Compound  Space group  Theory  Result
HgTcO$_{4}$  R$\bar{3}$  r2SCAN  cell volume V (hexagonal axes) 825.8 Å³; number of formula units Z 6
LuAcS3  Cmcm  r2SCAN+rVV10  cell volume V 489.4 Å³; number of formula units Z 4; volume per atom 24.47 Å³
ordered CsNa$_{0.5}$Li$_{0.5}$ZnSe$_{2}$  C222  HSE06  cell volume V 553.2 Å³; number of atoms in the cell 20
Au$_{4}$SiO$_{4}$  P4$_{2}$/n  r2SCAN  cell volume V (Z = 2) 267.1 Å³
CaNiOs$_{3}$Sb$_{12}$  R$\bar{3}$  r2SCAN  cell volume V (hexagonal axes) 1216 Å³; number of atoms in the cell 51; volume per atom 23.84 Å³
IrNiSn$_{4}$  P4/mmm  PBEsol  cell volume V (Z = 1) 123.1 Å³; volume per atom 20.51 Å³
Y2Pt6Sn  C2/m  r2SCAN  cell volume V 340.7 Å³; number of atoms in the cell 18; volume per atom 18.93 Å³
La3RuGa  Fmmm  PET-OMat-S (machine-learned potential)  cell volume V 1071 Å³; number of atoms in the cell 40